Calculated properties

Within r2SCAN+rVV10, the potassium cadmium protactinium chloride KCdPaCl₆ (No. 163) is found to have a field gradient Vzz (K) of 0.82 ×10²¹ V/m², a field gradient's asymmetry (K) of 0.00, a quadrupole coupling size (K) of 1.19 MHz, a highest NQR line (K) of 0.595 MHz, a field gradient Vzz (Cd) of 2.20 ×10²¹ V/m² and a field gradient's asymmetry (Cd) of 0.00.
Cs₂PbSe₂S (No. 12) was studied in r2SCAN+rVV10, where its field gradient Vzz (Pb) equals -28.0 ×10²¹ V/m², its field gradient's asymmetry (Pb) equals 0.86, its field gradient Vzz (S) equals -14.2 ×10²¹ V/m², its field gradient's asymmetry (S) equals 0.36, its quadrupole coupling size (S) equals 23.8 MHz and its highest NQR line (S) equals 12.1 MHz.
Ag₂Au₃Zn₆ intermetallic (No. 65) was studied in DFT (r2SCAN), where its field gradient Vzz (Ag) equals 3.92 ×10²¹ V/m² and its field gradient's asymmetry (Ag) equals 0.64.
FeB (Cmcm) was studied in DFT (r2SCAN), where its field gradient Vzz (Fe) equals -2.26 ×10²¹ V/m², its field gradient's asymmetry (Fe) equals 0.12, its field gradient Vzz (B) equals -0.27 ×10²¹ V/m², its field gradient's asymmetry (B) equals 0.98, its quadrupole coupling size (B) equals 0.267 MHz and its highest NQR line (B) equals 0.153 MHz.
BaIrAuBi₂ intermetallic (No. 11) was studied in r2SCAN+rVV10, where its field gradient Vzz (Ba) equals 2.25 ×10²¹ V/m², its field gradient's asymmetry (Ba) equals 0.49, its quadrupole coupling size (Ba) equals 12.8 MHz and its highest NQR line (Ba) equals 6.67 MHz.
Mg₃Si₆As₈ (No. 212) was studied in DFT (r2SCAN), where its field gradient Vzz (Si) equals 3.05 ×10²¹ V/m² and its field gradient's asymmetry (Si) equals 0.98.
Within DFT (r2SCAN), CsZn2(BO3)F2 (R32) is found to have a field gradient Vzz (O) of -5.89 ×10²¹ V/m², a field gradient's asymmetry (O) of 0.98, a quadrupole coupling size (O) of 3.65 MHz, a highest NQR line (O) of 0.968 MHz, a field gradient Vzz (F) of 7.98 ×10²¹ V/m² and a field gradient's asymmetry (F) of 0.00.
Ca₄Au₃Al intermetallic (No. 25) was studied in DFT (r2SCAN), where its field gradient Vzz (Al) equals 2.18 ×10²¹ V/m², its field gradient's asymmetry (Al) equals 0.04, its quadrupole coupling size (Al) equals 7.74 MHz and its highest NQR line (Al) equals 2.32 MHz.